DFT results

At the r2SCAN+rVV10 level, monoclinic LaPaTe$_{4}$ in No. 11 shows a 5d-projected local density of states at the Fermi level per eV per lanthanum atom of 0.11, a 4f-projected local density of states at the Fermi level per eV per lanthanum atom of 0.030, a 6d-projected local density of states at the Fermi level per eV per protactinium atom of 0.13, a 5f-projected local density of states at the Fermi level per eV per protactinium atom of 0.69, a 5s-projected local density of states at the Fermi level per eV per tellurium atom of 0.004 and a 5p-projected local density of states at the Fermi level per eV per tellurium atom of 0.086. According to DFT-HSE06, trigonal CaNbO$_{6}$Ta in No. 163 has a calculated electronic band gap of 5.40 eV.